Calculated properties

Calculations on FeIrSb4C6O6F26 (P1) with r2SCAN+rVV10 yield a shear modulus G of 6 GPa and an elastic modulus of 15 GPa.